Computed values

With PET-OMAD-S (machine-learned potential), we obtain for MgCd3O4 (space group Pm-3m, #221) (remark: doubtful: the cell and its end members may not have kept one structure) a CdO–MgO mixing energy (Fm-3m endmembers as reference) of 82.89 meV atom⁻¹.